NpAg$_{2}$LiS$_{4}$ (space group P2/m), Mössbauer hyperfine parameters of 237Np; r²SCAN; δ(Np) relative to NpAl$_{2}$: -13 mm/s
K2NpS4 (space group I4/mmm), 237Np Mössbauer spectrum; r²SCAN+rVV10; δ(Np) relative to NpAl$_{2}$: -35 mm/s
Np$_{3}$YK$_{4}$S$_{8}$ (space group R$\bar{3}$m), Mössbauer hyperfine parameters of 237Np; r²SCAN+rVV10; δ(Np) relative to NpAl$_{2}$: 22 mm/s
NpBa$_{3}$O$_{6}$ (space group C2/m), Mössbauer hyperfine parameters of 237Np; r²SCAN; δ(Np) relative to NpAl$_{2}$: -62 mm/s